First-principles data

Within r2SCAN+rVV10, TiO2(101) [I41/amd] on top of loellingite FeAs2(010) is found to have a separation work of 0.716 J m⁻², a shortest distance across the interface of 2.15 Å and an interfacial dipole shift of 0.469 eV.
Within r2SCAN with HSE06 band edges, a Nb/InP(110) Schottky contact (remark: this method failed a lab check: a barrier's change between two contacts on one III–V crystal; this method failed a lab check: a barrier's change between two nitrides or other such compounds on Si or Ge) is found to have an n-type Schottky barrier of 0.44 eV and a p-type Schottky barrier of 0.90 eV.
ScPtAl in Pnma was studied in r2SCAN, where its single-axis rms displacement u_rms (Sc, 0 K) equals 0.047 Å, its single-axis rms displacement u_rms (Pt, 0 K) equals 0.032 Å and its single-axis rms displacement u_rms (Al, 0 K) equals 0.050 Å.
Within HSE06, ScTiIr in No. 189 is found to have a heat of formation of -0.9 eV/atom.
AgNi2S4 in No. 227 was studied in r2SCAN, where its EFG V_zz (Ag) equals 0.00 ×10²¹ V/m², its EFG V_zz (Ni) equals -0.37 ×10²¹ V/m², its asymmetry parameter η of the Ni EFG tensor equals 0.00, its magnitude of the Ni quadrupole coupling constant equals 1.46 MHz, its maximum nickel nuclear quadrupole resonance (NQR) frequency equals 0.730 MHz and its EFG V_zz (S) equals -0.37 ×10²¹ V/m².
NaAlSe2 in C2 (-2.4% uniaxial strain along [010]) was studied in PBEsol, where its total (electronic + ionic) dielectric constant equals 5.
CrB-type yttrium monosilicide was studied in r2SCAN, where its heat of formation equals -0.9 eV/atom. In the lab, YSi (Cmcm) shows a formation enthalpy of -135 kJ/mol, or -0.698 eV/atom (298 K).
Ca on Zr's site in Ca2HfZrO6 in P21/c was studied in r2SCAN with HSE06 band edges (remark: further charges may be stable), where its free-to-bound emission linewidth at room temperature (electron capture in charge state -1) equals 0.69 eV.
Ba8RhAu2 in No. 12 was studied in r2SCAN+rVV10, where its electron occupation of the 5p subshell per barium atom equals 6.0, its Ba 5p-band center vs. E_F (occupied states) equals -14.47 eV, its electron occupation of the 4d subshell per rhodium atom equals 9.1, its Rh 4d-band center vs. E_F (occupied states) equals -1.83 eV, its electron occupation of the 5d subshell per gold atom equals 9.8 and its Au 5d-band center vs. E_F (occupied states) equals -5.09 eV.
Fm-3m NiSi2(110) on I4/mmm Ba2SnO4(001) was studied in r2SCAN+rVV10 with HSE06 band edges (remark: this method failed a lab check: a barrier's change between two metals on one substrate), where its n-type Schottky barrier equals 1.44 eV and its p-type Schottky barrier equals 2.98 eV.
Within HSE06, B on Ga's site next to Li on Ga's site in wurtzite GaN in P63mc (remark: the host may rearrange around B_Ga–Li_Ga(+2); shallow levels aren't counted) is found to have a highest charge state in which the defect is stable of 2 e.
Within r2SCAN, MnRhGe in Ima2 is found to have a mass density of 8.66 g/cm^3, a formation energy ΔE_cp relative to the most competing phases of -84 meV per atom, an E_coh of 4.71 eV/atom and a N(E_F) of 0.37 per eV per atom.
Within LDA, calcium oxide (CaO) in No. 186 is found to have a lowest q = 0 optical phonon frequency ν_opt (minus sign if imaginary) of 100.8 1/cm.
rubidium lanthanum tungstate (RbLaW2O8) in No. 12 was studied in r2SCAN, where its shear modulus of elasticity equals 37.1 GPa, its Young's modulus E equals 98.4 GPa, its Poisson ratio equals 0.32, its mass density equals 6.77 g/cm^3, its hydrostatic bulk modulus equals 92.9 GPa and its universal anisotropy index A^U equals 0.60.
Within r2SCAN+rVV10, rhombohedral BaCeO3 in R-3c is found to have a self-trapping energy of the electron polaron of 0.75 eV and an electron polaron level depth (E_CBM − ε_pol) of 1.47 eV.
Within HSE06, Sc6CuAuIn4 in I4/mmm (-1.5% biaxial strain in the (001) plane) is found to have an average DOS within approximately ±0.4 eV of the Fermi level of 0.521 states/eV per atom, an elastic strain energy of 2.811 meV per atom and a direction-averaged in-plane stress σ_ip (positive for tension) of -1.291 GPa.
Within r2SCAN, MnGe2 in No. 12 is found to have a minimum manganese–germanium bond distance d_min of 2.51 Å.
CoPd in No. 166 was studied in r2SCAN, where its D(E_F) equals 1.07 per eV per atom.
Sc2SbTe3 in P21/m was studied in r2SCAN+rVV10, where its heat of formation equals -1.2 eV/atom.
Within r2SCAN, Ca2Au2Sn in No. 71 is found to have an atomic volume of 25 Å³ per atom.
Ti3TeSe6 in P-3m1 was studied in r2SCAN+rVV10, where its D(E_F) equals 0.30 per eV per atom.
Ba4PtO6 in No. 167 was studied in r2SCAN, where its a-axis length equals 10.24 Å and its lattice constant c equals 12.70 Å. Experiment gives it a = 10.21, c = 12.617 Å (K4CdCl6 type).
TiMo4S8 in No. 216 was studied in r2SCAN, where its net magnetic moment μ equals 0.0 μ_B/atom.
Within HSE06, C12H12F6N2O4Si in P21/c is found to have a calculated minimum direct band gap of 4.68 eV and a calculated band gap with SOC of 4.56 eV.
Within r2SCAN, Ba2AuAl4Ge3 in No. 115 is found to have an EFG V_zz (Ba) of 3.25 ×10²¹ V/m², an asymmetry parameter η of the Ba EFG tensor of 0.75, a magnitude of the Ba quadrupole coupling constant of 18.6 MHz and a maximum barium nuclear quadrupole resonance (NQR) frequency of 10.1 MHz.
Within PBEsol, YSc3In2N6 in No. 156 (remark: without LO-TO splitting) is found to have a highest Γ-point phonon frequency of 614 1/cm.
Y3Pd2 in R-3 was studied in r2SCAN, where its absorptive part of the interband relative permittivity at 0.5 eV equals 80, its absorptive part of the interband relative permittivity at 0.75 eV equals 51, its absorptive part of the interband relative permittivity at 1 eV equals 38, its absorptive part of the interband relative permittivity at 1.25 eV equals 32, its absorptive part of the interband relative permittivity at 1.5 eV equals 23 and its absorptive part of the interband relative permittivity at 2 eV equals 15.
Within r2SCAN+rVV10, C16H11Cl3O5 in P-1 is found to have a minimum hydrogen–oxygen bond distance d_min of 0.98 Å, a minimum carbon–hydrogen bond distance d_min of 1.08 Å, a minimum carbon–oxygen bond distance d_min of 1.23 Å, a shortest C–C bond length of 1.38 Å and a minimum carbon–chlorine bond distance d_min of 1.77 Å.
LaNiRhP2 in No. 129 was studied in r2SCAN, where its D(E_F) equals 0.29 per eV per atom.
ordered WZr0.5Ti0.5N2 in No. 156 was studied in vdW-DF3-opt2, where its atomic volume equals 10 Å³ per atom.
Within r2SCAN+rVV10, KAmGeS4 in No. 4 is found to have a m*_DOS (electrons) of 6.5 m_e, an effective density of states at the conduction band edge at room temperature of 4.1e+20 cm⁻³, a ΔE to next CB (same spin) of 0.00 eV, a separation between E_c↑ and E_c↓ of 2.12 eV, a hole effective mass of 4.9 m_e and a m_h* (DOS) of 6.1 m_e.
Within SevenNet-0 (machine-learned potential), NaCuMnTeSe in P3m1 (1 + 1 superlattice) is found to have an atomic volume of 24 Å³ per atom.